First-principles data

Compound & Symmetry & Method & Result \\
\hline
MgGa2Te4 & I-4, #82 & r2SCAN+rVV10 & averaged Mg self-IFC 80 N/m; averaged Ga self-IFC 126 N/m; averaged Te self-IFC 106 N/m \\
FrK4F5 & C2/m & r²SCAN & averaged Fr self-IFC 52 N/m; averaged K self-IFC 44 N/m; averaged F self-IFC 38 N/m \\
Mg2Ga2Se3S2 & P-3m1, #164 & r2SCAN+rVV10 & averaged Mg self-IFC 82 N/m; averaged Ga self-IFC 171 N/m; averaged Se self-IFC 117 N/m; averaged S self-IFC 142 N/m \\
CaV2O(PO4)2 & Pnma, #62 & r2SCAN+U & averaged Ca self-IFC 108 N/m; averaged V self-IFC 326 N/m; averaged P self-IFC 1023 N/m; averaged O self-IFC 338 N/m \\
CaPdSeO6 & P312, #149 & r²SCAN & averaged Ca self-IFC 109 N/m; averaged Pd self-IFC 662 N/m; averaged Se self-IFC 614 N/m; averaged O self-IFC 251 N/m \\
KBa4Sb3O & I4/mcm, #140 & r2SCAN+rVV10 & averaged K self-IFC 30 N/m; averaged Ba self-IFC 68 N/m; averaged Sb self-IFC 67 N/m; averaged O self-IFC 73 N/m \\
MgIn2Te4 & R-3m, #166 & r2SCAN+rVV10 & averaged Mg self-IFC 61 N/m; averaged In self-IFC 114 N/m; averaged Te self-IFC 91 N/m \\
Eu(OH)I & C2/m, #12 & r²SCAN & averaged Eu self-IFC 99 N/m; averaged O self-IFC 337 N/m; averaged H self-IFC 275 N/m; averaged I self-IFC 38 N/m \\
Zn2Sc2O5 & R3m, #160 & r²SCAN & averaged Zn self-IFC 150 N/m; averaged Sc self-IFC 286 N/m; averaged O self-IFC 192 N/m \\
chalcopyrite BeSiN2 & I-42d, #122 & r²SCAN & averaged Be self-IFC 218 N/m; averaged Si self-IFC 595 N/m; averaged N self-IFC 424 N/m \\
Fe4OF6 & P42/nmc & r2SCAN+U & averaged Fe self-IFC 155 N/m; averaged O self-IFC 185 N/m; averaged F self-IFC 100 N/m \\
AuAsSe & Cm, #8 & r2SCAN+rVV10 & averaged Au self-IFC 157 N/m; averaged As self-IFC 137 N/m; averaged Se self-IFC 122 N/m \\
YIr2Si2 & P4/nmm, #129 & r²SCAN & averaged Y self-IFC 97 N/m; averaged Ir self-IFC 240 N/m; averaged Si self-IFC 187 N/m \\
Sr2ZnAs2 & Cmc21, #36 & r2SCAN+rVV10 & averaged Sr self-IFC 82 N/m; averaged Zn self-IFC 67 N/m; averaged As self-IFC 99 N/m \\
NpPS4 & I41/acd & r²SCAN & averaged Np self-IFC 110 N/m; averaged P self-IFC 385 N/m; averaged S self-IFC 148 N/m \\
C6ON2S4F & Cmc21 & r2SCAN+rVV10 & averaged C self-IFC 677 N/m; averaged O self-IFC 390 N/m; averaged N self-IFC 440 N/m; averaged S self-IFC 254 N/m; averaged F self-IFC 244 N/m \\
CdMn2O4 & I41/amd & r2SCAN+U & averaged Cd self-IFC 161 N/m; averaged Mn self-IFC 310 N/m; averaged O self-IFC 200 N/m \\
Sr2CaSe3 & P-3m1, #164 & r2SCAN+rVV10 & averaged Sr self-IFC 82 N/m; averaged Ca self-IFC 70 N/m; averaged Se self-IFC 79 N/m \\
CoAsO4 & I41md, #109 & r2SCAN+U & averaged Co self-IFC 532 N/m; averaged As self-IFC 510 N/m; averaged O self-IFC 319 N/m \\
CuAlGeS4 & I-4, #82 & r²SCAN & averaged Cu self-IFC 65 N/m; averaged Al self-IFC 200 N/m; averaged Ge self-IFC 254 N/m; averaged S self-IFC 161 N/m \\
Zn3Al2S6 & R3, #146 & r²SCAN & averaged Zn self-IFC 113 N/m; averaged Al self-IFC 204 N/m; averaged S self-IFC 158 N/m \\
Co3Al3Si4 & Im-3m, #229 & r²SCAN & averaged Co self-IFC 253 N/m; averaged Al self-IFC 122 N/m; averaged Si self-IFC 153 N/m \\
MnTiO3 & Cmcm & r2SCAN+U & averaged Mn self-IFC 156 N/m; averaged Ti self-IFC 501 N/m; averaged O self-IFC 217 N/m \\
Cu3MoS4 & P-43m, #215 & r²SCAN & averaged Cu self-IFC 70 N/m; averaged Mo self-IFC 347 N/m; averaged S self-IFC 144 N/m \\
Hf6ON & R-3, #148 & r²SCAN & averaged Hf self-IFC 195 N/m; averaged O self-IFC 165 N/m; averaged N self-IFC 220 N/m \\
(C6H8N4)I2 & C2/m, #12 & r2SCAN+rVV10 & averaged C self-IFC 830 N/m; averaged H self-IFC 235 N/m; averaged N self-IFC 897 N/m; averaged I self-IFC 32 N/m \\
Sr2AgBiO6 & P21/c & r²SCAN & averaged Ag self-IFC 372 N/m; averaged Sr self-IFC 114 N/m; averaged Bi self-IFC 436 N/m; averaged O self-IFC 163 N/m \\